Calculated properties

Y6MnAs2 (P-62m) | r²SCAN+rVV10 | magnitude of C_Q(As): 13.3 MHz | As NQR frequency ν_NQR (highest line): 6.67 MHz
Ba2ZrSe2S2 (I4/mmm, #139) | r²SCAN+rVV10 | magnitude of C_Q(S): 0.912 MHz | S NQR frequency ν_NQR (highest line): 0.522 MHz
FrTlMnCl4 (P21/m, #11) | r²SCAN+U+rVV10 | magnitude of C_Q(Mn): 10.6 MHz | Mn NQR frequency ν_NQR (highest line): 2.90 MHz
Rb2Sc2NpS6 (C2/m, #12) | r²SCAN+rVV10 | magnitude of C_Q(Sc): 2.53 MHz | Sc NQR frequency ν_NQR (highest line): 0.540 MHz
K2Pr4O2Cl9 (P21/m, #11) | r²SCAN+rVV10 | magnitude of C_Q(O): 0.718 MHz | O NQR frequency ν_NQR (highest line): 0.205 MHz
TiMoIr6 (P4/mmm, #123) | DFT-r2SCAN | magnitude of C_Q(Mo): 0.373 MHz | Mo NQR frequency ν_NQR (highest line): 0.112 MHz
Ba2HfVO6 (I4/mmm) | r²SCAN+U | magnitude of C_Q(Hf): 1038 MHz | Hf NQR frequency ν_NQR (highest line): 222 MHz | electric field gradient V_zz at V: 4.30 ×10²¹ V/m² | electric field gradient asymmetry η at the vanadium nucleus: 0.00 | magnitude of C_Q(V): 5.41 MHz | V NQR frequency ν_NQR (highest line): 1.16 MHz
Zr3MnAl3Ge2 (P-62m, #189) | DFT-r2SCAN | magnitude of C_Q(Mn): 2.42 MHz | Mn NQR frequency ν_NQR (highest line): 0.726 MHz | electric field gradient V_zz at Al: -2.58 ×10²¹ V/m² | electric field gradient asymmetry η at the aluminum nucleus: 0.07 | magnitude of C_Q(Al): 9.13 MHz | Al NQR frequency ν_NQR (highest line): 2.74 MHz
MgTi2V (P4/mmm, #123) | DFT-r2SCAN | magnitude of C_Q(Ti): 5.31 MHz | Ti NQR frequency ν_NQR (highest line): 1.14 MHz | electric field gradient V_zz at V: 3.78 ×10²¹ V/m² | electric field gradient asymmetry η at the vanadium nucleus: 0.00 | magnitude of C_Q(V): 4.75 MHz | V NQR frequency ν_NQR (highest line): 1.02 MHz
Hf2ZrZn6 (P6/mmm, #191) | DFT-r2SCAN | magnitude of C_Q(Zr): 50.9 MHz | Zr NQR frequency ν_NQR (highest line): 15.3 MHz | electric field gradient V_zz at Zn: 5.30 ×10²¹ V/m² | electric field gradient asymmetry η at the zinc nucleus: 0.06 | magnitude of C_Q(Zn): 15.6 MHz | Zn NQR frequency ν_NQR (highest line): 4.69 MHz
ZrCu2Zn (P63/mmc, #194) | DFT-r2SCAN | magnitude of C_Q(Cu): 3.22 MHz | Cu NQR frequency ν_NQR (highest line): 1.61 MHz | electric field gradient V_zz at Zn: 7.87 ×10²¹ V/m² | electric field gradient asymmetry η at the zinc nucleus: 0.00 | magnitude of C_Q(Zn): 23.2 MHz | Zn NQR frequency ν_NQR (highest line): 6.97 MHz
Pt2ZrAl (P63/mmc, #194) | DFT-r2SCAN | magnitude of C_Q(Al): 14.0 MHz | Al NQR frequency ν_NQR (highest line): 4.20 MHz
Sc3Cu3Bi4 (I-43d, #220) | DFT-r2SCAN | magnitude of C_Q(Cu): 4.03 MHz | Cu NQR frequency ν_NQR (highest line): 2.01 MHz | electric field gradient V_zz at Bi: -25.8 ×10²¹ V/m² | electric field gradient asymmetry η at the bismuth nucleus: 0.00 | magnitude of C_Q(Bi): 263 MHz | Bi NQR frequency ν_NQR (highest line): 43.8 MHz
KPuV2O8 (C2/m, #12) | r²SCAN+U | magnitude of C_Q(V): 3.75 MHz | V NQR frequency ν_NQR (highest line): 0.748 MHz
Ti2Au2In (P4/mbm, #127) | DFT-r2SCAN | magnitude of C_Q(In): 80.5 MHz | In NQR frequency ν_NQR (highest line): 13.4 MHz
LiSrPaSe4 (Imma, #74) | r²SCAN+rVV10 | magnitude of C_Q(Sr): 31.7 MHz | Sr NQR frequency ν_NQR (highest line): 5.15 MHz | electric field gradient V_zz at Pa: 35.2 ×10²¹ V/m² | electric field gradient asymmetry η at the protactinium nucleus: 0.58
TiRuO4 (Cmmm, #65) | DFT-r2SCAN | magnitude of C_Q(Ru): 224 MHz | Ru NQR frequency ν_NQR (highest line): 67.2 MHz
Ca2NiAl3 (P63/mmc, #194) | DFT-r2SCAN | magnitude of C_Q(Ni): 7.66 MHz | Ni NQR frequency ν_NQR (highest line): 3.83 MHz | electric field gradient V_zz at Al: -1.38 ×10²¹ V/m² | electric field gradient asymmetry η at the aluminum nucleus: 0.16 | magnitude of C_Q(Al): 4.88 MHz | Al NQR frequency ν_NQR (highest line): 1.46 MHz
ScCo2P2 (I4/mmm, #139) | DFT-r2SCAN | magnitude of C_Q(Co): 14.6 MHz | Co NQR frequency ν_NQR (highest line): 3.07 MHz | electric field gradient V_zz at P: 4.43 ×10²¹ V/m² | electric field gradient asymmetry η at the phosphorus nucleus: 0.00
Be2CoBr6 (C2/c, #15) | r²SCAN+U+rVV10 | magnitude of C_Q(Co): 21.6 MHz | Co NQR frequency ν_NQR (highest line): 4.57 MHz
Cs3La2ScSe6 (C2/m) | r²SCAN+rVV10 | magnitude of C_Q(Sc): 1.27 MHz | Sc NQR frequency ν_NQR (highest line): 0.263 MHz
SrBi2Sb (P4/mmm, #123) | r²SCAN+rVV10 | magnitude of C_Q(Bi): 513 MHz | Bi NQR frequency ν_NQR (highest line): 85.4 MHz | electric field gradient V_zz at Sb: 30.7 ×10²¹ V/m² | electric field gradient asymmetry η at the antimony nucleus: 0.00 | magnitude of C_Q(Sb): 403 MHz | Sb NQR frequency ν_NQR (highest line): 121 MHz
Hf2Ni2Bi (P4/mbm, #127) | DFT-r2SCAN | magnitude of C_Q(Ni): 14.8 MHz | Ni NQR frequency ν_NQR (highest line): 7.58 MHz | electric field gradient V_zz at Bi: -19.0 ×10²¹ V/m² | electric field gradient asymmetry η at the bismuth nucleus: 0.00 | magnitude of C_Q(Bi): 194 MHz | Bi NQR frequency ν_NQR (highest line): 32.3 MHz
VIrGe (P-6m2, #187) | DFT-r2SCAN | magnitude of C_Q(Ge): 79.5 MHz | Ge NQR frequency ν_NQR (highest line): 13.3 MHz